r2SCAN with HSE06 band edges predicts that Cu on Ag's site in AgCu2PSe4 (I-42m) (in the growth that favours it most) has a defect formation energy at the valence band maximum (q = 0) of 0.14 eV and a defect formation energy at the valence band maximum (q = -2) of 3.56 eV.

r2SCAN+rVV10 with HSE06 band edges predicts that S on Se's site in 2H-WSe2 (P63/mmc) (in the growth that favours it most) has a defect formation energy at the valence band maximum (q = 0) of 0.04 eV.

r2SCAN+rVV10 with HSE06 band edges gives N incorporated on the Te sublattice (N_{Te}) in molybdenum ditelluride (P-6m2, #187) (2h site at (1/3, 2/3, 0.08), under growth conditions most favorable to the defect) a defect formation energy at the valence band maximum (q = +1) of 1.52 eV, a defect formation energy at the valence band maximum (q = 0) of 1.69 eV and a defect formation energy at the valence band maximum (q = -1) of 2.43 eV.

r2SCAN+rVV10 with HSE06 band edges predicts that P incorporated on the S sublattice (P_{S}) in hafnium disulfide (P6_3/mmc, #194) (growth conditions giving the lowest defect formation energy) has a defect formation energy at the valence band maximum (q = +3) of -0.15 eV, a defect formation energy at the valence band maximum (q = +2) of 0.71 eV, a defect formation energy at the valence band maximum (q = 0) of 2.05 eV and a defect formation energy at the valence band maximum (q = -1) of 2.80 eV.